Calculated properties

Hf4CO (P21/c) by r2SCAN meta-GGA => ratio of the second-greatest to the greatest of the three principal plasma energies 0.68, share of sunlight that a flat surface absorbs 49 %, transmittance of daylight through a film 200 nm thick 0.00 %, plasmonic quality −ε1/ε2 at 555 nm 0.00, reflectance at 555 nm 42 %, contrast of the reflectance between polarisations at 555 nm 13 points
cubic CuIn₈O₈ (copper indium oxide) (Fm3̄m) by r2SCAN meta-GGA => ratio of the second-greatest to the greatest of the three principal plasma energies 1, share of sunlight that a flat surface absorbs 72 %, transmittance of daylight through a film 10 nm thick 69 %, plasmonic quality −ε1/ε2 at 633 nm 0.00, reflectance at 633 nm 19 %, contrast of the reflectance between polarisations at 633 nm 0 points
orthorhombic Sc₃Co₂Ge₃ (scandium cobalt germanide) (Cmcm) by r2SCAN meta-GGA => ratio of the second-greatest to the greatest of the three principal plasma energies 0.44, share of sunlight that a flat surface absorbs 49 %, transmittance of daylight through a film 10 nm thick 30 %, plasmonic quality −ε1/ε2 at 633 nm 0.00, reflectance at 633 nm 49 %, contrast of the reflectance between polarisations at 633 nm 3 points
cubic ZnCr₂Te₄ (zinc chromium telluride) (Fd3̄m) by r2SCAN meta-GGA (remark: only rough, in a semimetal) => ratio of the second-greatest to the greatest of the three principal plasma energies 1
hexagonal SmRhSn intermetallic (P6̄2m) by r2SCAN meta-GGA => ratio of the second-greatest to the greatest of the three principal plasma energies 0.64, share of sunlight that a flat surface absorbs 49 %, transmittance of daylight through a film 10 nm thick 21 %, plasmonic quality −ε1/ε2 at 633 nm 0.00, reflectance at 633 nm 49 %, contrast of the reflectance between polarisations at 633 nm 4 points
monoclinic Ti₈C₃N₄ (C2/m) by r2SCAN meta-GGA => ratio of the second-greatest to the greatest of the three principal plasma energies 0.93, share of sunlight that a flat surface absorbs 45 %, transmittance of daylight through a film 10 nm thick 34 %, plasmonic quality −ε1/ε2 at 633 nm 0.15, reflectance at 633 nm 54 %, contrast of the reflectance between polarisations at 633 nm 7 points